According to HSE, In21Li17O40 (Cm, #8) has a calculated band-gap energy (incl. SOC) of 3.15 eV.

At the r2SCAN+rVV10 level, AuAgTl2Te2 (P-6m2, #187) shows a calculated band-gap energy (incl. SOC) of 0.00 eV.

At the r²SCAN level, ZnAuPd6 (P4/mmm, #123) shows a calculated band-gap energy (incl. SOC) of 0.00 eV.

According to r²SCAN, CuYbSi (P6_3/mmc, #194) has a calculated band-gap energy (incl. SOC) of 0.00 eV.

At the r2SCANh level, BiSbB6O12 (P2, #3) shows a calculated band-gap energy (incl. SOC) of 4.77 eV, a crystallographic density Dx of 4.39 g cm⁻³ and an E_hull (compound itself excluded from the hull) of 9 meV/atom.

According to r2SCAN+rVV10, Bi4SnSr2 (I4/mmm, #139) has a calculated band-gap energy (incl. SOC) of 0.00 eV.

At the HSE level, Cu4ScIn3Si4S16 (P-4) shows a calculated band-gap energy (incl. SOC) of 2.80 eV.

According to r²SCAN, ordered LaPd2Sb0.5P1.5 (P-4m2, #115) has a calculated band-gap energy (incl. SOC) of 0.00 eV.

According to r²SCAN, Cm2Sn2O7 (Fd-3m, #227) has a calculated band-gap energy (incl. SOC) of 1.93 eV.

According to r²SCAN, Pd3PtCu6 (P21/m) has a calculated band-gap energy (incl. SOC) of 0.00 eV.

According to r2SCAN+rVV10, La2SnTe5 (Pbam) has a calculated band-gap energy (incl. SOC) of 0.00 eV.

According to HSE, Pt2YO4 (I4_1/a, #88) has a calculated band-gap energy (incl. SOC) of 0.00 eV.

According to r²SCAN, Al4AuCoY2 (Amm2, #38) has a calculated band-gap energy (incl. SOC) of 0.00 eV.

At the r²SCAN level, Pd12FeHf3 (P4/mmm, #123) shows a calculated band-gap energy (incl. SOC) of 0.00 eV.

According to r²SCAN, AuLa6Ge2 (Immm, #71) has a calculated band-gap energy (incl. SOC) of 0.00 eV.

According to r²SCAN, Ga12PtY4 (Im-3m, #229) has a calculated band-gap energy (incl. SOC) of 0.00 eV.